First-principles data

When orthorhombic zinc germanium nitride (space group #33) is calculated with full matrix elements in PBEsol, on HSE06's bands, the electron mobility calculated with full electron–phonon matrix elements is 1000 cm2/V·s. When MnFe₃ (space group #194) is calculated with r2SCAN (remark: doubtful), the volume per atom is 13.0 Å3/atom. We ran HSE06 + SOC on holes in sillenite Bi₁₂TiO₂₀ and found that its Seebeck coefficient S at T = 900 K and doping concentration 1e+18 cm⁻³ is 769 μV/K, its Seebeck coefficient S at T = 900 K and doping concentration 1e+19 cm⁻³ is 571 μV/K, its Seebeck coefficient S at T = 900 K and doping concentration 1e+20 cm⁻³ is 374 μV/K and its Seebeck coefficient S at T = 900 K and doping concentration 1e+21 cm⁻³ is 187 μV/K. When Li on Zn's site in LiZn(CO3)(OH) (space group Pmn21) is calculated with DD-RSH-CAM (remark: further charges may be stable), the acceptor ionization energy (0/−) is 3.14 eV and the transition level ε(0/−) measured down from the CBM is 5.88 eV. When Ca₃CuN₂O (space group #123) ([001] axis strained uniaxially by +2%) is calculated with HSE06, the volume per atom is 15.1 Å3/atom. When cubic sodium chloride (100)/trigonal Sm₂O₂Se(011̄1), fit 2 is calculated with r²SCAN+rVV10 with HSE06 band edges (remark: 4f levels left out), the valence band step from Sm₂O₂Se to NaCl is -3.02 eV and the conduction band step from Sm₂O₂Se to NaCl is 0.689 eV. We ran rVV10 on Ti₄Ta₄Se₃S (space group #107) and found that its ΔEf is -0.76 eV/atom. We ran r2SCAN on RbGa₃ (space group #119) and found that its CBM effective mass is 0.69 m_0. When B1 cerium antimonide is calculated with r²SCAN+rVV10, the per-atom electron population of the occupied Ce(5d) states is 1.9, the centroid of the occupied Ce 4f PDOS (EF = 0) is -0.16 eV, the per-atom electron population of the occupied Sb(5s) states is 1.5, the centroid of the occupied Sb 5s PDOS (EF = 0) is -8.57 eV and the per-atom electron population of the occupied Sb(5p) states is 3.7. We ran PET-MAD-S 1.6 (machine-learned potential) on Mg₂CdO₃ (space group #164) ((101̄0) in-plane biaxial strain of -1.6%) and found that its directionally averaged lattice thermal conductivity κL at room temperature is 10.49 W/m-K, its κL (⊥ c, 300 K) is 11.60 W/m-K, its c-axis component of the lattice thermal conductivity tensor at room temperature is 8.290 W/m-K and its directionally averaged lattice thermal conductivity at room temperature without isotope scattering is 10.84 W/m-K. We ran r2SCAN on Hf₂ZrAuN (space group #123) and found that its N(EF) is 0.50 per eV per atom. When LiCu₄B₁₀C₁₀N₁₀I₅ (space group #1) (gap: HSE06, wavelength: 589, thickness: 500) is calculated with r²SCAN with spin-orbit coupling, by independent particles and with the shift to HSE06's gap, where absorption reaches 1 per μm, the photon energy at which the absorption coefficient reaches 1 μm⁻¹ with spin-orbit coupling is 0.80 eV. When Mg₂WO₅ (space group #63) is calculated with HSE06, the theoretical minimum direct energy gap is 4.29 eV and the theoretical energy gap including spin-orbit interaction is 3.88 eV. We ran PBEsol on the (010) facet of LaZn₂GaGe (space group #44) (6.4 Å thick) and found that its theoretical E_gap is 0.00 eV. When SrMg2Cu9 (space group P63/mmc) is calculated with r2SCAN, the resistivity × MFP, worst axis is 20.6 ×10⁻¹⁶ Ω m². When Bi₂Se₂IBr (space group #156) is calculated with HSE06, the theoretical minimum direct energy gap is 1.80 eV, the theoretical energy gap including spin-orbit interaction is 0.82 eV and the theoretical Eg^dir (with SOC) is 0.85 eV. When a ditantalum silicide contact to 3C-SiC(110) is calculated with r²SCAN with HSE06 band edges (remark: this method failed its lab check), the Schottky barrier height for electrons is 0.54 eV and the Schottky barrier height for holes is 1.68 eV. We ran r2SCAN on NaMgCoH₆ (space group #216) and found that its second-order elastic constant C11 is 116 GPa, its second-order elastic constant C12 is 28.7 GPa and its second-order elastic constant C44 is 38.0 GPa. We ran r2SCAN on AgZnAsSe4 (space group I-4) (remark: doubtful) and found that its static dielectric constant is 12.0. We ran MACE-MPA-0 (machine-learned potential) on Mg₃RuGa₃Ge₂ (space group #189) and found that its volume per atom is 17.7 Å3/atom. When Na₃BeAlSi₂O₈ (space group #18) (temp. 600 K) is calculated with r2SCAN, the phonon frequency below which 50% of the heat is carried for a grain size of 100 nm is 66 1/cm and the phonon frequency below which 90% of the heat is carried for a grain size of 100 nm is 497 1/cm. We ran r²SCAN+rVV10 on Ta₂Te₃ (space group #11) and found that its per-atom electron population of the occupied Ta(5d) states is 4.1, its centroid of the occupied Ta 5d PDOS (EF = 0) is -2.52 eV, its per-atom electron population of the occupied Te(5s) states is 1.8, its centroid of the occupied Te 5s PDOS (EF = 0) is -11.78 eV, its per-atom electron population of the occupied Te(5p) states is 4.2 and its centroid of the occupied Te 5p PDOS (EF = 0) is -3.53 eV. We ran r²SCAN+rVV10 on Sm₈CrTe₁₃Cl (space group #36) and found that its site-projected moment m(Cr), neglecting 4f moments is 3.11 μ_B. When Au4Sn (space group I4/m) is calculated with PBEsol, the ΔEf is -0.06 eV/atom.